DFT results

According to r²SCAN+U shifted to the HSE06 gap, SnMoF6 [P-1] has a refractive index at long wavelengths of 1.74, an electronic permittivity of 3.02, a refractive index at 589 nm of 1.82, a birefringence at long wavelengths of 0.076, a birefringence at 589 nm of 0.171 and an onset of direct absorption at 1 per μm of 2.27 eV. At the r²SCAN shifted to the HSE06 gap level, Na$_{2}$BiCuF$_{8}$ [No. 2] shows a refractive index at long wavelengths of 1.78, an electronic permittivity of 3.15, a refractive index at 589 nm of 1.57, a birefringence at long wavelengths of 0.537, a birefringence at 589 nm of 0.222 and an onset of direct absorption at 1 per μm of 1.51 eV. According to r²SCAN+U shifted to the HSE06 gap, Sr$_{2}$Pb$_{2}$CuFeO$_{6}$ [No. 26] has a refractive index at long wavelengths of 2.32, an electronic permittivity of 5.38, a refractive index at 589 nm of 2.47, a birefringence at long wavelengths of 0.094, a birefringence at 589 nm of 0.123 and an onset of direct absorption at 1 per μm of 3.05 eV. According to r²SCAN shifted to the HSE06 gap, NaRa$_{2}$PuO$_{6}$ [No. 225] has a refractive index at long wavelengths of 2.06, an electronic permittivity of 4.26, a refractive index at 589 nm of 2.14, a Abbe number of 18, an onset of direct absorption at 1 per μm of 3.49 eV and a calculated onset above band gap of 0.05 eV. According to r²SCAN shifted to the HSE06 gap, ordered K$_{0.5}$Na$_{0.5}$BH$_{4}$ [No. 166] has a refractive index at long wavelengths of 1.55, an electronic permittivity of 2.39, a refractive index at 589 nm of 1.56, a birefringence at long wavelengths of 0.009, a birefringence at 589 nm of 0.010 and a Abbe number of 49. At the r²SCAN+rVV10 shifted to the HSE06 gap level, RuTe8Cl2 [C2/c] shows a refractive index at long wavelengths of 3.62, an electronic permittivity of 13.1, a refractive index at 589 nm of 4.41, a birefringence at long wavelengths of 0.367, a birefringence at 589 nm of 1.168 and an onset of direct absorption at 1 per μm of 1.20 eV. At the r²SCAN shifted to the HSE06 gap level, NaNbF5 [C2/c] shows a refractive index at long wavelengths of 1.52, an electronic permittivity of 2.31, a refractive index at 589 nm of 1.80, a birefringence at long wavelengths of 0.115, a birefringence at 589 nm of 0.794 and an onset of direct absorption at 1 per μm of 2.17 eV. According to r²SCAN+rVV10 shifted to the HSE06 gap, RbPtH2Cl8 [P-1] has a refractive index at long wavelengths of 2.16, an electronic permittivity of 4.65, a refractive index at 589 nm of 1.97, a birefringence at long wavelengths of 0.465, a birefringence at 589 nm of 1.181 and an onset of direct absorption at 1 per μm of 1.37 eV. At the r²SCAN shifted to the HSE06 gap level, RbAlF4 [I4/mcm] shows a refractive index at long wavelengths of 1.40, an electronic permittivity of 1.96, a refractive index at 589 nm of 1.40, a birefringence at long wavelengths of 0.004, a birefringence at 589 nm of 0.004 and a Abbe number of 130. According to r²SCAN shifted to the HSE06 gap, Na$_{2}$Gd$_{2}$MgSi$_{4}$O$_{12}$F$_{2}$ [No. 14] has a refractive index at long wavelengths of 1.62, an electronic permittivity of 2.64, a refractive index at 589 nm of 1.64, a birefringence at long wavelengths of 0.032, a birefringence at 589 nm of 0.033 and a Abbe number of 77. According to r²SCAN+rVV10 shifted to the HSE06 gap, Sr$_{2}$PaP$_{3}$ [No. 12] has a refractive index at long wavelengths of 3.18, an electronic permittivity of 10.1, a refractive index at 589 nm of 4.20, a birefringence at long wavelengths of 0.194, a birefringence at 589 nm of 0.848 and an onset of direct absorption at 1 per μm of 1.71 eV. At the r²SCAN+rVV10 shifted to the HSE06 gap level, K$_{2}$Ag$_{2}$PaSe$_{4}$ [No. 12] shows a refractive index at long wavelengths of 2.34, an electronic permittivity of 5.50, a refractive index at 589 nm of 2.48, a birefringence at long wavelengths of 0.140, a birefringence at 589 nm of 0.181 and an onset of direct absorption at 1 per μm of 2.22 eV. At the r²SCAN shifted to the HSE06 gap level, ZnSeO3 [Pnma] shows a refractive index at long wavelengths of 2.03, an electronic permittivity of 4.11, a refractive index at 589 nm of 2.07, a birefringence at long wavelengths of 0.151, a birefringence at 589 nm of 0.161 and a Abbe number of 36. At the r²SCAN+rVV10 shifted to the HSE06 gap level, pentahydroborite (CaB$_{2}$O(OH)$_{6}$·2H$_{2}$O) shows a refractive index at long wavelengths of 1.54, an electronic permittivity of 2.37, a refractive index at 589 nm of 1.55, a birefringence at long wavelengths of 0.024, a birefringence at 589 nm of 0.024 and a Abbe number of 90. In experiments on it, the refractive index is 1.544 (pentahydroborite, at 589 nm, greatest principal value). According to r²SCAN shifted to the HSE06 gap, double perovskite Sr$_{2}$DyNbO$_{6}$ has a refractive index at long wavelengths of 2.01, an electronic permittivity of 4.04, a refractive index at 589 nm of 2.05, a birefringence at long wavelengths of 0.010, a birefringence at 589 nm of 0.011 and a Abbe number of 32. At the r²SCAN+rVV10 shifted to the HSE06 gap level, KBe$_{2}$ScCl$_{8}$ [No. 148] shows a refractive index at long wavelengths of 1.77, an electronic permittivity of 3.12, a refractive index at 589 nm of 1.80, a birefringence at long wavelengths of 0.009, a birefringence at 589 nm of 0.012 and a Abbe number of 34. At the r²SCAN+rVV10 shifted to the HSE06 gap level, YSeI [No. 59] shows a refractive index at long wavelengths of 2.26, an electronic permittivity of 5.13, a refractive index at 589 nm of 2.40, a birefringence at long wavelengths of 0.094, a birefringence at 589 nm of 0.132 and a Abbe number of 12. At the r²SCAN+U shifted to the HSE06 gap level, CsWF$_{6}$ [No. 15] shows a refractive index at long wavelengths of 1.54, an electronic permittivity of 2.38, a refractive index at 589 nm of 1.56, a birefringence at long wavelengths of 0.018, a birefringence at 589 nm of 0.021 and an onset of direct absorption at 1 per μm of 6.06 eV. According to r²SCAN shifted to the HSE06 gap, MgInCrS$_{4}$ [No. 74] has a refractive index at long wavelengths of 2.49, an electronic permittivity of 6.20, a refractive index at 589 nm of 2.67, a birefringence at long wavelengths of 0.062, a birefringence at 589 nm of 0.086 and an onset of direct absorption at 1 per μm of 2.86 eV. At the r²SCAN+rVV10 shifted to the HSE06 gap level, Ba$_{2}$MgP$_{2}$ [No. 36] shows a refractive index at long wavelengths of 2.74, an electronic permittivity of 7.52, a refractive index at 589 nm of 3.30, a birefringence at long wavelengths of 0.092, a birefringence at 589 nm of 0.246 and an onset of direct absorption at 1 per μm of 1.84 eV. According to r²SCAN+U shifted to the HSE06 gap, chromium(III) sulfate (Cr$_{2}$(SO$_{4}$)$_{3}$) [No. 14] has a refractive index at long wavelengths of 1.75, an electronic permittivity of 3.06, a refractive index at 589 nm of 1.78, a birefringence at long wavelengths of 0.010, a birefringence at 589 nm of 0.012 and a Abbe number of 38. At the r²SCAN+U+rVV10 shifted to the HSE06 gap level, FrTiI3 [C2/m] shows a refractive index at long wavelengths of 2.02, an electronic permittivity of 4.10, a refractive index at 589 nm of 2.12, a birefringence at long wavelengths of 0.062, a birefringence at 589 nm of 0.144 and an onset of direct absorption at 1 per μm of 2.55 eV. At the r²SCAN+rVV10 shifted to the HSE06 gap level, CdSb$_{2}$F$_{12}$ [No. 2] shows a refractive index at long wavelengths of 1.48, an electronic permittivity of 2.19, a refractive index at 589 nm of 1.49, a birefringence at long wavelengths of 0.006, a birefringence at 589 nm of 0.006 and a Abbe number of 76. According to r²SCAN shifted to the HSE06 gap, Ta$_{2}$O$_{3}$(TeO$_{3}$)$_{2}$ [No. 14] has a refractive index at long wavelengths of 2.05, an electronic permittivity of 4.21, a refractive index at 589 nm of 2.11, a birefringence at long wavelengths of 0.024, a birefringence at 589 nm of 0.025 and a Abbe number of 26.